## SrLu2Hf4S12 (space group C2/m)
r²SCAN+rVV10 results
cell volume (38 atoms): 922.3 Å³
volume per atom: 24.27 Å³

## HfZr3O8 (space group Pmmm)
GGA-PBEsol results
cell volume (12 atoms): 151.6 Å³